Simulation summary

Crystal	Symmetry	Theory	Theoretical band gap [eV]
Na6CaO4	No. 186	DFT-HSE06	3.6